DFT-PBEsol run on MgCu₂SiS₂Se₂ [C2] finished: unit cell volume (Z = 2) = 317.2 Å³
DFT-r2SCAN run on Ba2AgAu6 [C2/m] finished: cell volume V (72 atoms) = 1793 Å³, volume per atom = 24.90 Å³
DFT (LDA) run on GePbCSn [P4̄m2] finished: volume of the unit cell = 172.5 Å³, number of atoms in the cell = 8, volume per atom = 21.56 Å³
MACE-MPA-0 (machine-learned potential) run on GdInO₃ [R3̄c] finished: cell volume V (hexagonal axes, Z = 6) = 415.6 Å³
LAK run on Nb₂Co [I4/mmm] finished: unit cell volume = 102.0 Å³, number of atoms in the cell = 6, volume per atom = 17.00 Å³
DFT-r2SCAN run on CaMgLuWO₆ [Cm] finished: cell volume V = 243.7 Å³, number of formula units Z = 2
DFT-r2SCAN run on Cs₃KGaI₅ [P1] finished: unit cell volume = 524.3 Å³, number of formula units Z = 1
DFT-r2SCAN run on Y3InN2 [P63/mmc] finished: conventional cell volume (Z = 2) = 227.4 Å³